Computed values

[DFT (r2SCAN)] Rb₂AuCl (Cmcm, orthorhombic), -1.2% [010] uniaxial strain (remark: without LO-TO splitting): top optical phonon = 157 cm-1
[PET-MAD-S 1.6 (machine-learned potential)] V₃Cu₂ (I4/mmm, tetragonal), 3 GPa (remark: without LO-TO splitting): top optical phonon = 325 cm-1
[rVV10] TiSnPt2Se8 (P2/m) (remark: without LO-TO splitting): top optical phonon = 219 cm-1
[MACE-MPA-0 (machine-learned potential)] PdNiAs (P-62m) (remark: without LO-TO splitting): top optical phonon = 221 cm-1